First-principles data

Calculations on SrCaCu2Zn2 (P-3m1) with r2SCAN yield an energy above hull (E_hull) of 35 meV per atom, an atomisation energy per atom of 2.60 eV per atom, an electronic density of states at the Fermi level N(EF) of 0.51 per eV per atom, a bare linear specific-heat coefficient γb of 7.20 mJ/(mol K²) and a volumetric mass density of 4.85 g cm⁻³.